Computed values

We ran PBE on CsPbBr3 (cesium lead bromide) (I4/mcm) and found that its volume of the conventional unit cell is 841.9 Å³ and its number of atoms in the cell is 20.
We ran PBEsol on Fe3NiO (Pm-3m) and found that its volume of the conventional unit cell (Z = 1) is 52.15 Å³ and its volume per atom is 10.43 Å³.
We ran r2SCAN on MoNiSi (Pnma) and found that its volume of the conventional unit cell (12 atoms) is 150.6 Å³ and its volume per atom is 12.55 Å³.
We ran HSE06 on HfZrTi2Ge2Si6 (C2) and found that its volume of the conventional unit cell is 372.2 Å³ and its number of atoms in the cell is 24.
When LaCeNi5Cu5 (Amm2) is calculated with PBE, the volume of the conventional unit cell is 354.9 Å³ and the number of formula units Z is 2.
We ran r2SCAN on Sc3CuGa2 (P-3m1) and found that its volume of the conventional unit cell is 109.0 Å³ and its number of atoms in the cell is 6.
We ran r2SCAN on scheelite-type hafnium silicate (I41/a) and found that its volume of the conventional unit cell (Z = 4) is 232.3 Å³.
We ran HSE12 on Cd4Cu (I4/mmm) and found that its volume of the conventional unit cell (10 atoms) is 195.3 Å³ and its volume per atom is 19.53 Å³.
We ran vdW-DF-cx on GdScS3 (Pnma) and found that its volume of the conventional unit cell is 417.8 Å³ and its number of atoms in the cell is 20.
When Au2ClBr (P3m1) is calculated with SevenNet-l3i5 (machine-learned potential) (remark: doubtful: it relaxed to a cell whose proportions differ from the given one's by over 8%), the volume of the conventional unit cell is 112.4 Å³, the number of formula units Z is 1 and the volume per atom is 28.11 Å³.
We ran SevenNet-l3i5 (machine-learned potential) on baddeleyite-type NbNO and found that its volume of the conventional unit cell (Z = 4) is 133.3 Å³.
We ran SevenNet-0 (machine-learned potential) on MgPbGe2N4 (Cm) and found that its volume of the conventional unit cell is 230.5 Å³ and its number of formula units Z is 2.
When LiBaB9O15 (R-3c) is calculated with r2SCANh, the volume of the conventional unit cell (hexagonal axes) is 1783 Å³, the number of atoms in the cell is 156 and the volume per atom is 11.43 Å³.
We ran PBE+U on GdGaOSe2 (Pca21) and found that its volume of the conventional unit cell is 419.4 Å³ and its number of atoms in the cell is 20.
We ran vdW-DF2 on Th2Se5 (Pbcn) and found that its volume of the conventional unit cell is 763.8 Å³, its number of formula units Z is 4 and its volume per atom is 27.28 Å³.
When TaVPt6 (Cmmm) is calculated with HSE06, the volume of the conventional unit cell (16 atoms) is 242.2 Å³ and the volume per atom is 15.14 Å³.